Formula & Symmetry & Theory & Result \\
\hline
C12H15FN2O4 & C2 & r²SCAN+rVV10 & average partial charge on carbon by Bader partitioning 0.47 e; average partial charge on hydrogen by Bader partitioning 0.17 e; average partial charge on oxygen by Bader partitioning -1.21 e; average partial charge on nitrogen by Bader partitioning -1.32 e; average partial charge on fluorine by Bader partitioning -0.68 e \\
Sn$_2$Ti$_5$As$_2$ & Cmce, no. 64 & r²SCAN & average partial charge on titanium by Bader partitioning 1.19 e; average partial charge on tin by Bader partitioning -1.30 e; average partial charge on arsenic by Bader partitioning -1.68 e \\
C$_{24}$H$_{26}$N$_4$S$_2$ & P$\bar{1}$, no. 2 & r²SCAN+rVV10 & average partial charge on carbon by Bader partitioning 0.16 e; average partial charge on hydrogen by Bader partitioning 0.02 e; average partial charge on nitrogen by Bader partitioning -1.27 e; average partial charge on sulfur by Bader partitioning 0.29 e \\
Ni5Pt & Amm2 & r²SCAN & average partial charge on nickel by Bader partitioning 0.11 e; average partial charge on platinum by Bader partitioning -0.56 e \\
Ti5Bi & P-62m & r²SCAN & average partial charge on titanium by Bader partitioning 0.30 e; average partial charge on bismuth by Bader partitioning -1.52 e \\
Na4Ca2SnAs4 & Cc & r²SCAN+rVV10 & average partial charge on sodium by Bader partitioning 0.82 e; average partial charge on calcium by Bader partitioning 1.42 e; average partial charge on tin by Bader partitioning 0.59 e; average partial charge on arsenic by Bader partitioning -1.67 e \\
LaCdSnH & P4/nmm & r²SCAN & average partial charge on lanthanum by Bader partitioning 1.57 e; average partial charge on cadmium by Bader partitioning -0.04 e; average partial charge on tin by Bader partitioning -0.86 e; average partial charge on hydrogen by Bader partitioning -0.67 e \\
Rh$_3$YSiB & P$\bar{6}$m2, no. 187 & r²SCAN & average partial charge on yttrium by Bader partitioning 1.81 e; average partial charge on rhodium by Bader partitioning -0.83 e; average partial charge on silicon by Bader partitioning 0.79 e; average partial charge on boron by Bader partitioning -0.13 e \\
CdAg$_4$Si$_2$S$_7$ & Cc, no. 9 & r²SCAN & average partial charge on silver by Bader partitioning 0.45 e; average partial charge on cadmium by Bader partitioning 0.97 e; average partial charge on silicon by Bader partitioning 2.66 e; average partial charge on sulfur by Bader partitioning -1.16 e \\
CaCu & P63/mmc & r²SCAN+rVV10 & average partial charge on calcium by Bader partitioning 1.02 e; average partial charge on copper by Bader partitioning -1.02 e \\
Ir$_{19}$La$_5$P$_{12}$ & P$\bar{6}$2m, no. 189 & r²SCAN & average partial charge on lanthanum by Bader partitioning 1.58 e; average partial charge on iridium by Bader partitioning -0.37 e; average partial charge on phosphorus by Bader partitioning -0.07 e \\
Cu$_2$NiLa & Cmcm, no. 63 & r²SCAN & average partial charge on lanthanum by Bader partitioning 1.36 e; average partial charge on nickel by Bader partitioning -0.51 e; average partial charge on copper by Bader partitioning -0.43 e \\
Ga$_7$MgAc$_2$ & P$\bar{4}$m2, no. 115 & r²SCAN & average partial charge on actinium by Bader partitioning 1.60 e; average partial charge on magnesium by Bader partitioning 1.45 e; average partial charge on gallium by Bader partitioning -0.66 e \\
Sn$_2$CuPtLa & P2$_1$/m, no. 11 & r²SCAN & average partial charge on lanthanum by Bader partitioning 1.60 e; average partial charge on platinum by Bader partitioning -1.52 e; average partial charge on copper by Bader partitioning -0.39 e; average partial charge on tin by Bader partitioning 0.15 e \\
Ga7Sn6 & R-3m & r²SCAN & average partial charge on gallium by Bader partitioning -0.03 e; average partial charge on tin by Bader partitioning 0.04 e \\
manganese aluminate spinel & Fd$\bar{3}$m, no. 227 & r²SCAN+U & average partial charge on manganese by Bader partitioning 1.48 e; average partial charge on aluminum by Bader partitioning 2.58 e; average partial charge on oxygen by Bader partitioning -1.66 e \\